Computed values

Task: estimate the r²SCAN+rVV10 result for the Mo(110)/Bi$_2$O$_2$Se(112) interface.
Answer: minimum distance across the interface d$_{min}$ 1.99 Å